Simulation summary

## Zn5Pd5La2 in Pmmm, no. 47
r2SCAN results
interband contribution to ε_2 at 0.5 eV: 84
interband contribution to ε_2 at 0.75 eV: 46
interband contribution to ε_2 at 1 eV: 33
interband contribution to ε_2 at 1.25 eV: 20
interband contribution to ε_2 at 1.5 eV: 14
interband contribution to ε_2 at 2 eV: 9.8

## SnY6Se5 in C2/m, no. 12
r2SCAN+rVV10 results
interband contribution to ε_2 at 0.5 eV: 32
interband contribution to ε_2 at 0.75 eV: 8.9
interband contribution to ε_2 at 1 eV: 3.7
interband contribution to ε_2 at 1.25 eV: 2.4
interband contribution to ε_2 at 1.5 eV: 2.1
interband contribution to ε_2 at 2 eV: 4.5

## Sc4CON2 in I4/mmm, no. 139
r2SCAN results
interband contribution to ε_2 at 0.5 eV: 5.9
interband contribution to ε_2 at 0.75 eV: 4.9
interband contribution to ε_2 at 1 eV: 6.0
interband contribution to ε_2 at 1.25 eV: 7.1
interband contribution to ε_2 at 1.5 eV: 6.9
interband contribution to ε_2 at 2 eV: 6.2

## AlIrSr in P4/nmm, no. 129
r2SCAN results
interband contribution to ε_2 at 0.5 eV: 48
interband contribution to ε_2 at 0.75 eV: 32
interband contribution to ε_2 at 1 eV: 32
interband contribution to ε_2 at 1.25 eV: 34
interband contribution to ε_2 at 1.5 eV: 20
interband contribution to ε_2 at 2 eV: 17